Calculations on Ca2Cu3Si (P63/mmc) with r2SCAN meta-GGA yield a wavelength (dip in reflectance) of 600 nm and a reflectance (dip in reflectance) of 45 %. Calculations on Tl5Mg3Br12 (P-62m) with r2SCAN+rVV10 yield a wavelength (dip in reflectance) of 740 nm and a reflectance (dip in reflectance) of 7 %. With r2SCAN meta-GGA, we obtain for Sc4NiRh2Pd (R-3m) a wavelength (dip in reflectance) of 460 nm and a reflectance (dip in reflectance) of 30 %. With r2SCAN meta-GGA, we obtain for BaPt2In (R-3m) a wavelength (dip in reflectance) of 460 nm and a reflectance (dip in reflectance) of 39 %.